AtCl$_{3}$ (Cmc2$_{1}$) (+3.6% [100]/[001] shear strain) was studied in PET-MAD-S 1.6+D3(BJ) (machine-learned potential) (remark: doubtful: it relaxed to a cell whose proportions differ from the given one's by over 8%), where its lowest optical-branch frequency at the BZ center (negative for an imaginary mode) equals 36.14 cm-1.

Ta$_{\mathrm{i}}$ diffusion in zircon-type HfO$_{4}$Si (I4$_{1}$/amd) (net charge +5) was studied in DFT-HSE06, where its migration barrier along [0 0 1] equals 1.12 eV.